First-principles data

Task: estimate the hybrid DFT (HSE06) result for Ni7Cu2 (P-62m) (remark: doubtful).
Answer: volume of the unit cell 103.4 Å³, number of atoms in the cell 9 and volume per atom 11.49 Å³